Computed values

Q: What does r2SCAN meta-GGA give for CsDy2Cu3S5 (Cmcm)?
A: The mh* (∥ c) is 0.86 m₀, the hole effective mass along the a axis is 2.2 m₀ and the mh* (∥ b) is 7.8 m₀.

Q: What does r2SCAN meta-GGA give for Mg3CdO4 (Cmmm)?
A: The hole effective mass along the a axis is 0.53 m₀ and the mh* (∥ c) is 2.6 m₀.

Q: What does r²SCAN+rVV10 give for Ba3SrS4 (P4/mmm)?
A: The mh (∥ ab) is 0.86 m₀ and the mh* (∥ c) is 1.1 m₀.

Task: estimate the r²SCAN+rVV10 result for KAu3Te2 (P-3m1).
Answer: mh (∥ ab) 0.34 m₀ and mh* (∥ c) 0.75 m₀

Task: estimate the r²SCAN+U result for LaCoTeO6 (P312).
Answer: mh (∥ ab) 5.2 m₀ and mh* (∥ c) 3.7 m₀

Q: What does r²SCAN+U give for SrMn2F6 (C2/m)?
A: The m* of holes at 4° from the normal to (100) is 5.9 m₀ and the hole eff. mass (4° from c) is 40 m₀.

Task: estimate the r²SCAN+rVV10 result for NaTlO (Pmmn).
Answer: mh* (∥ c) 0.45 m₀, mh* (∥ b) 0.75 m₀ and hole effective mass along the a axis 2.5 m₀

Q: What does r²SCAN+U give for perovskite YbCoO3?
A: The mh* (∥ b) is 3.4 m₀, the hole effective mass along the a axis is 4.2 m₀ and the mh* (∥ c) is 5.7 m₀.

Q: What does r²SCAN+rVV10 give for Ac2GeI2 (R-3m)?
A: The mh (∥ ab) is 0.63 m₀ and the mh* (∥ c) is 21 m₀.

Task: estimate the r²SCAN+rVV10 result for CsRb(SeH)2 (Pm).
Answer: hole eff. mass (12° from c) 1.0 m₀, m* of holes at 12° from the normal to (100) 1.5 m₀ and mh* (∥ b) 2.5 m₀

Q: What does r²SCAN+U give for Rb2MnZr3O8 (R3m)?
A: The mh (∥ ab) is 3.9 m₀.

Q: What does r2SCAN meta-GGA give for MgGa2SiN4 (I-42m)?
A: The mh (∥ ab) is 1.6 m₀ and the mh* (∥ c) is 0.83 m₀.

Task: estimate the r2SCAN meta-GGA result for Ca2GaIrO6 (C2/m).
Answer: m* of holes at 17° from the normal to (100) 2.5 m₀, hole eff. mass (17° from c) 4.1 m₀ and mh* (∥ b) 5.9 m₀

Task: estimate the r²SCAN+U result for MnAsO4 (Pnma).
Answer: mh* (∥ b) 0.54 m₀ and hole effective mass along the a axis 9.3 m₀

Task: estimate the r²SCAN+rVV10 result for C7H4FeN3O2S2 (P-1).
Answer: hole eff. mass (11° from c) 15 m₀, hole mass 13° off [1−10] 23 m₀ and hole mass 26° off [110] 45 m₀

Q: What does r2SCAN meta-GGA give for SrZn2P2 (P-3m1)?
A: The mh (∥ ab) is 0.30 m₀ and the mh* (∥ c) is 0.72 m₀.

Task: estimate the r2SCAN meta-GGA result for TlTaS3 (Pnma).
Answer: mh* (∥ b) 1.2 m₀, hole effective mass along the a axis 1.3 m₀ and mh* (∥ c) 1.3 m₀

Task: estimate the r²SCAN+U result for La4CoO8 (Cmmm).
Answer: hole effective mass along the a axis 2.5 m₀, mh* (∥ c) 4.6 m₀ and mh* (∥ b) 5.9 m₀

Q: What does r2SCAN meta-GGA give for Ca2AgBiS4 (Fmm2)?
A: The hole effective mass along the a axis is 0.40 m₀, the mh* (∥ c) is 0.50 m₀ and the mh* (∥ b) is 32 m₀.

Task: estimate the r²SCAN+rVV10 result for C18H12Br2O2 (P2_1).
Answer: hole effective mass at 3° from the a axis 3.5 m₀, mh* (∥ b) 12 m₀ and mh at 3° to the (001) plane normal 17 m₀

Q: What does r²SCAN+U give for ScTiV2O6 (R3)?
A: The mh (∥ ab) is 19 m₀.

Q: What does r²SCAN+U give for BaSr7Mn2Ti6O24 (Amm2)?
A: The hole effective mass along the a axis is 1.6 m₀, the mh* (∥ c) is 2.1 m₀ and the mh* (∥ b) is 2.2 m₀.

Q: What does r²SCAN+rVV10 give for UH4C8O6 (P-1)?
A: The hole effective mass at 8° from the a axis is 0.84 m₀ and the effective mass of holes at 8° to the ac-plane normal is 4.2 m₀.

Q: What does r2SCAN meta-GGA give for Nb3O7F (Cm)?
A: The mh* (∥ c) is 1.1 m₀, the mh* (∥ b) is 2.7 m₀ and the hole effective mass along the a axis is 6.4 m₀.